Simulation summary

Calculations on tetragonal MgPd₂Y₃ [P4/mmm] with DFT (r2SCAN) yield a unit cell volume (Z = 1) of 141.6 Å³.
With PET-MAD-S 1.6+D3(BJ) (machine-learned potential), we obtain for triclinic C₆H₄ClBi₃ [P1̄] a unit cell volume (Z = 2) of 482.9 Å³.
Calculations on trigonal NbPtS₂Se₂ [P3̄m1] with optB88-vdW yield a unit cell volume of 129.3 Å³, a number of formula units Z of 1 and a volume per atom of 21.55 Å³.
With r²SCAN+rVV10, we obtain for triclinic C₃₂H₂₈Cl₂CuN₄O₂ [P1̄] a unit cell volume (Z = 1) of 666.5 Å³ and a volume per atom of 9.660 Å³.
Calculations on monoclinic Ag₇Sn₃ [C2/m] with DFT (r2SCAN) yield a unit cell volume (Z = 2) of 388.4 Å³.
With DFT (r2SCAN), we obtain for monoclinic Bi₆Ce₂LaSn₃ [C2/m] a unit cell volume of 701.7 Å³, a number of formula units Z of 2 and a volume per atom of 29.24 Å³.
Calculations on tetragonal Li₂PbRaSe₄ [I4̄2m] with MS0 yield a unit cell volume (Z = 2) of 460.2 Å³ and a volume per atom of 28.76 Å³.
With rev-vdW-DF2, we obtain for c-boron nitride a unit cell volume of 47.46 Å³ and a number of atoms in the cell of 8.
With DFT (r2SCAN), we obtain for trigonal Ag₄S₆SnTi [P3] a unit cell volume (Z = 1) of 248.9 Å³.
With DFT (r2SCAN), we obtain for tetragonal As₂BGa [I4̄2d] a unit cell volume of 283.5 Å³ and a number of atoms in the cell of 16.
With PET-MAD-S 1.6 (machine-learned potential), we obtain for orthorhombic BGa₃P₃Sb [Amm2] a unit cell volume of 314.4 Å³ and a number of atoms in the cell of 16.
Calculations on LuTlSe2 [R-3m] with PET-OMat-S (machine-learned potential) yield a unit cell volume (hexagonal axes, Z = 3) of 341.5 Å³.
With DFT (LDA), we obtain for HfWC2 [R-3m] a unit cell volume (hexagonal axes, 12 atoms) of 130.4 Å³ and a volume per atom of 10.87 Å³.
With TM, we obtain for monoclinic Cl₂CsI₂KPd [P2/m] a unit cell volume of 250.7 Å³, a number of formula units Z of 1 and a volume per atom of 35.81 Å³.
Calculations on monoclinic Bi₅O₁₂Ti₂ [C2/m] with DFT-PBEsol yield a unit cell volume of 529.2 Å³ and a number of formula units Z of 2.
Calculations on hexagonal CuNiS₂ [P6̄m2] with MACE-MPA-0 (machine-learned potential) yield a unit cell volume of 194.4 Å³ and a number of formula units Z of 3.